crystal, symmetry, method, remark, result
YNi3Si2, "P6/mmm, no. 191", MACE-MPA-0 (machine-learned potential), -, cell volume V 84.49 Å³; number of atoms in the cell 6
InGa2PBi2, I-4m2, SevenNet-0 (machine-learned potential), doubtful: it relaxed to a cell whose proportions differ from the given one's by over 8%, volume of the conventional unit cell 362.5 Å³; number of formula units Z 2
Cd2SeTe, P3m1, GAM, -, volume of the conventional unit cell 419.8 Å³; number of formula units Z 3
Sc3MgCu4, "Im-3m, no. 229", r2SCAN meta-GGA, -, volume of the conventional unit cell (16 atoms) 265.3 Å³